Computed values

| Crystal | Symmetry | Theory | Result |
|---|---|---|---|
| orthorhombic V5B6 | Cmmm | r2SCAN | crystallographic density Dx 5.60 g/cm3; energy above the convex hull of competing phases 6 meV per atom; density of states at the Fermi level 0.36 per eV per atom |
| monoclinic (NO2)BF4 | P2_1/c | r²SCAN+rVV10 | average atomic basin volume of boron from Bader analysis 1.0 Å³; average atomic basin volume of nitrogen from Bader analysis 6.0 Å³; average atomic basin volume of oxygen from Bader analysis 13.1 Å³; average atomic basin volume of fluorine from Bader analysis 15.2 Å³ |